Simulation summary

Q: What does r2SCAN+U give for tetragonal Na4Fe3Ge3O12(O3) (P-4)?
A: The unit-cell volume is 784.0 Å³ and the number of atoms in the cell is 50.

Q: What does r²SCAN give for tetragonal intermetallic Fe2CoPt2Ni (P4mm)?
A: The unit-cell volume is 77.62 Å³, the number of formula units Z is 1 and the volume per atom is 12.94 Å³.

Q: What does SevenNet-l3i5 (machine-learned potential) give for tetragonal intermetallic Pd2PtNi5 (P4/mmm)?
A: The unit-cell volume is 102.7 Å³ and the number of formula units Z is 1.

Task: estimate the PET-MAD-S 1.6 (machine-learned potential) result for orthorhombic ordered Hf0.25Zr0.75O2 (Amm2).
Answer: unit-cell volume (24 atoms) 270.1 Å³

Task: estimate the LAK result for CeNi2Al3 (P6/mmm).
Answer: unit-cell volume (6 atoms) 100.9 Å³

Task: estimate the r²SCAN result for tetragonal AgCu2AsO4 (I-42m).
Answer: unit-cell volume (16 atoms) 200.4 Å³ and volume per atom 12.53 Å³

Task: estimate the r²SCAN result for rhombohedral Cd4BeSTe4 (R3m).
Answer: unit-cell volume (hexagonal axes, Z = 3) 918.7 Å³ and volume per atom 30.62 Å³

Task: estimate the r2SCAN+rVV10 result for tetragonal Rb2UO4 (rubidium uranate) (I4/mmm).
Answer: unit-cell volume 260.8 Å³, number of atoms in the cell 14 and volume per atom 18.63 Å³